* amorphous Bi69Si16Nb15 oxide: r2SCAN+rVV10 (remark: a learned potential made the glass) Cahill-Pohl minimum thermal conductivity at 300 K 0.53 W/(m K), Cahill-Pohl minimum thermal conductivity at high temperature 0.55 W/(m K), longitudinal speed of sound 2.99 km/s, transverse speed of sound 1.64 km/s
* amorphous Si0.95Zr0.05OxNy (N/(N+O) = 0.95): r2SCAN+rVV10 (remark: a learned potential made the glass) Cahill-Pohl minimum thermal conductivity at 300 K 1.5 W/(m K), Cahill-Pohl minimum thermal conductivity at high temperature 2.3 W/(m K), longitudinal speed of sound 9.48 km/s, transverse speed of sound 5.45 km/s
* amorphous Zn58Sn30Ga12 oxide: r2SCAN+rVV10 (remark: a learned potential made the glass) Cahill-Pohl minimum thermal conductivity at 300 K 0.94 W/(m K), Cahill-Pohl minimum thermal conductivity at high temperature 1.0 W/(m K), longitudinal speed of sound 4.99 km/s, transverse speed of sound 2.53 km/s
* amorphous Hf0.7La0.3OxNy (N/(N+O) = 0.5): r2SCAN+rVV10 (remark: a learned potential made the glass) Cahill-Pohl minimum thermal conductivity at 300 K 0.79 W/(m K), Cahill-Pohl minimum thermal conductivity at high temperature 0.86 W/(m K), longitudinal speed of sound 4.55 km/s, transverse speed of sound 2.35 km/s
* amorphous Ge0.0833Sb0.3333Te0.5833: r2SCAN+rVV10 (remark: a learned potential made the glass; its conductivities tend to be high) Cahill-Pohl minimum thermal conductivity at 300 K 0.24 W/(m K), Cahill-Pohl minimum thermal conductivity at high temperature 0.24 W/(m K), longitudinal speed of sound 2.23 km/s, transverse speed of sound 1.18 km/s
* amorphous Si0.75La0.11Ba0.08K0.06O1.775: r2SCAN+rVV10 (remark: a learned potential made the glass) Cahill-Pohl minimum thermal conductivity at 300 K 0.84 W/(m K), Cahill-Pohl minimum thermal conductivity at high temperature 0.92 W/(m K), longitudinal speed of sound 4.66 km/s, transverse speed of sound 2.67 km/s
* amorphous Sb46Te54: r2SCAN+rVV10 (remark: a learned potential made the glass; its conductivities tend to be high) Cahill-Pohl minimum thermal conductivity at 300 K 0.23 W/(m K), Cahill-Pohl minimum thermal conductivity at high temperature 0.23 W/(m K), longitudinal speed of sound 2.21 km/s, transverse speed of sound 1.15 km/s
* amorphous Si95Al5 oxynitride with 37% N: r2SCAN+rVV10 (remark: a learned potential made the glass) Cahill-Pohl minimum thermal conductivity at 300 K 1.3 W/(m K), Cahill-Pohl minimum thermal conductivity at high temperature 1.6 W/(m K), longitudinal speed of sound 7.36 km/s, transverse speed of sound 4.34 km/s
* amorphous In0.42Sn0.27Ge0.18Si0.13O1.79: r2SCAN+rVV10 (remark: a learned potential made the glass) Cahill-Pohl minimum thermal conductivity at 300 K 0.93 W/(m K), Cahill-Pohl minimum thermal conductivity at high temperature 1.0 W/(m K), longitudinal speed of sound 5.07 km/s, transverse speed of sound 2.56 km/s
* amorphous Al0.77Y0.23O1.5: r2SCAN+rVV10 (remark: a learned potential made the glass) Cahill-Pohl minimum thermal conductivity at 300 K 1.2 W/(m K), Cahill-Pohl minimum thermal conductivity at high temperature 1.5 W/(m K), longitudinal speed of sound 6.76 km/s, transverse speed of sound 3.74 km/s
* amorphous Si0.6B0.27N0.13 (density 2.103 g/cm³): r2SCAN+rVV10 (remark: a learned potential made the glass) Cahill-Pohl minimum thermal conductivity at 300 K 1.2 W/(m K), Cahill-Pohl minimum thermal conductivity at high temperature 1.5 W/(m K), longitudinal speed of sound 7.89 km/s, transverse speed of sound 4.73 km/s
* amorphous Al0.34Ge0.31Si0.3Sr0.05O1.78: r2SCAN+rVV10 (remark: a learned potential made the glass) Cahill-Pohl minimum thermal conductivity at 300 K 0.99 W/(m K), Cahill-Pohl minimum thermal conductivity at high temperature 1.1 W/(m K), longitudinal speed of sound 5.30 km/s, transverse speed of sound 3.05 km/s
* amorphous La0.5Al0.4Hf0.1OxNy (N/(N+O) = 0.31): r2SCAN+rVV10 (remark: a learned potential made the glass) Cahill-Pohl minimum thermal conductivity at 300 K 0.84 W/(m K), Cahill-Pohl minimum thermal conductivity at high temperature 0.92 W/(m K), longitudinal speed of sound 4.91 km/s, transverse speed of sound 2.55 km/s
* amorphous Si0.6Sr0.4O1.6: r2SCAN+rVV10 (remark: a learned potential made the glass) Cahill-Pohl minimum thermal conductivity at 300 K 0.88 W/(m K), Cahill-Pohl minimum thermal conductivity at high temperature 0.97 W/(m K), longitudinal speed of sound 4.99 km/s, transverse speed of sound 2.72 km/s
* amorphous Zr0.35Ta0.28Nb0.27Ge0.1O2.275: r2SCAN+rVV10 (remark: a learned potential made the glass) Cahill-Pohl minimum thermal conductivity at 300 K 0.89 W/(m K), Cahill-Pohl minimum thermal conductivity at high temperature 0.99 W/(m K), longitudinal speed of sound 4.86 km/s, transverse speed of sound 2.58 km/s
* amorphous As12Ge31Se10Te47: r2SCAN+rVV10 (remark: a learned potential made the glass; its conductivities tend to be high) Cahill-Pohl minimum thermal conductivity at 300 K 0.27 W/(m K), Cahill-Pohl minimum thermal conductivity at high temperature 0.27 W/(m K), longitudinal speed of sound 2.37 km/s, transverse speed of sound 1.30 km/s
* amorphous Ge28Te72: r2SCAN+rVV10 (remark: a learned potential made the glass; its conductivities tend to be high) Cahill-Pohl minimum thermal conductivity at 300 K 0.24 W/(m K), Cahill-Pohl minimum thermal conductivity at high temperature 0.25 W/(m K), longitudinal speed of sound 2.26 km/s, transverse speed of sound 1.22 km/s
* amorphous Si56Al17Ge16Zr11 oxide: r2SCAN+rVV10 (remark: a learned potential made the glass) Cahill-Pohl minimum thermal conductivity at 300 K 1.0 W/(m K), Cahill-Pohl minimum thermal conductivity at high temperature 1.2 W/(m K), longitudinal speed of sound 5.52 km/s, transverse speed of sound 3.16 km/s
* amorphous Zr0.63Zn0.37O1.63: r2SCAN+rVV10 (remark: a learned potential made the glass) Cahill-Pohl minimum thermal conductivity at 300 K 1.1 W/(m K), Cahill-Pohl minimum thermal conductivity at high temperature 1.2 W/(m K), longitudinal speed of sound 5.84 km/s, transverse speed of sound 3.00 km/s
* amorphous C63B32H5 at 2.732 g/cm³: r2SCAN+rVV10 (remark: a learned potential made the glass; the glass is under strong stress) Cahill-Pohl minimum thermal conductivity at 300 K 1.9 W/(m K), Cahill-Pohl minimum thermal conductivity at high temperature 4.6 W/(m K), longitudinal speed of sound 13.7 km/s, transverse speed of sound 7.98 km/s
* amorphous Si0.39C0.61 (density 2.719 g/cm³): r2SCAN+rVV10 (remark: a learned potential made the glass) Cahill-Pohl minimum thermal conductivity at 300 K 1.6 W/(m K), Cahill-Pohl minimum thermal conductivity at high temperature 2.6 W/(m K), longitudinal speed of sound 10.5 km/s, transverse speed of sound 6.50 km/s
* amorphous Sn0.59Al0.22W0.19O2.08: r2SCAN+rVV10 (remark: a learned potential made the glass) Cahill-Pohl minimum thermal conductivity at 300 K 0.92 W/(m K), Cahill-Pohl minimum thermal conductivity at high temperature 1.0 W/(m K), longitudinal speed of sound 4.87 km/s, transverse speed of sound 2.61 km/s
* amorphous Zn0.76Sn0.18Ga0.06O1.21: r2SCAN+rVV10 (remark: a learned potential made the glass) Cahill-Pohl minimum thermal conductivity at 300 K 0.95 W/(m K), Cahill-Pohl minimum thermal conductivity at high temperature 1.1 W/(m K), longitudinal speed of sound 5.11 km/s, transverse speed of sound 2.51 km/s
* amorphous As5Ge9In5Se81: r2SCAN+rVV10 (remark: a learned potential made the glass; its conductivities tend to be high) Cahill-Pohl minimum thermal conductivity at 300 K 0.25 W/(m K), Cahill-Pohl minimum thermal conductivity at high temperature 0.26 W/(m K), longitudinal speed of sound 2.16 km/s, transverse speed of sound 1.16 km/s
* amorphous As5S44Se51: r2SCAN+rVV10 (remark: a learned potential made the glass; its conductivities tend to be high) Cahill-Pohl minimum thermal conductivity at 300 K 0.25 W/(m K), Cahill-Pohl minimum thermal conductivity at high temperature 0.25 W/(m K), longitudinal speed of sound 2.11 km/s, transverse speed of sound 1.10 km/s
* amorphous Sb0.5Te0.25Se0.25: r2SCAN+rVV10 (remark: a learned potential made the glass; its conductivities tend to be high) Cahill-Pohl minimum thermal conductivity at 300 K 0.25 W/(m K), Cahill-Pohl minimum thermal conductivity at high temperature 0.25 W/(m K), longitudinal speed of sound 2.24 km/s, transverse speed of sound 1.19 km/s
* amorphous Hf0.42Si0.34Al0.24O1.88: r2SCAN+rVV10 (remark: a learned potential made the glass) Cahill-Pohl minimum thermal conductivity at 300 K 0.98 W/(m K), Cahill-Pohl minimum thermal conductivity at high temperature 1.1 W/(m K), longitudinal speed of sound 5.18 km/s, transverse speed of sound 2.83 km/s
* amorphous Zr0.54La0.46O1.77: r2SCAN+rVV10 (remark: a learned potential made the glass) Cahill-Pohl minimum thermal conductivity at 300 K 0.85 W/(m K), Cahill-Pohl minimum thermal conductivity at high temperature 0.95 W/(m K), longitudinal speed of sound 5.07 km/s, transverse speed of sound 2.54 km/s
* amorphous Ge15S85: r2SCAN+rVV10 (remark: a learned potential made the glass; its conductivities tend to be high) Cahill-Pohl minimum thermal conductivity at 300 K 0.31 W/(m K), Cahill-Pohl minimum thermal conductivity at high temperature 0.31 W/(m K), longitudinal speed of sound 2.44 km/s, transverse speed of sound 1.32 km/s
* amorphous Si0.56Ge0.24Al0.2O1.9: r2SCAN+rVV10 (remark: a learned potential made the glass) Cahill-Pohl minimum thermal conductivity at 300 K 0.91 W/(m K), Cahill-Pohl minimum thermal conductivity at high temperature 1.0 W/(m K), longitudinal speed of sound 5.01 km/s, transverse speed of sound 2.96 km/s
* amorphous 63SnO₂·37ZnO: r2SCAN+rVV10 (remark: a learned potential made the glass) Cahill-Pohl minimum thermal conductivity at 300 K 0.96 W/(m K), Cahill-Pohl minimum thermal conductivity at high temperature 1.1 W/(m K), longitudinal speed of sound 5.11 km/s, transverse speed of sound 2.66 km/s
* amorphous Si69H20N11 at 2.355 g/cm³: r2SCAN+rVV10 (remark: a learned potential made the glass) Cahill-Pohl minimum thermal conductivity at 300 K 1.2 W/(m K), Cahill-Pohl minimum thermal conductivity at high temperature 1.5 W/(m K), longitudinal speed of sound 7.72 km/s, transverse speed of sound 4.37 km/s